Formula, Symmetry, Functional, Elastic constant (C24) [GPa], Elastic constant (C25) [GPa], Elastic constant (C26) [GPa], Elastic constant (C34) [GPa], Elastic constant (C35) [GPa], Elastic constant (C36) [GPa]
LaCoN3, P-1, r2SCAN meta-GGA, 14.4, 9.9, -12.2, 34.8, 21.5, 15.5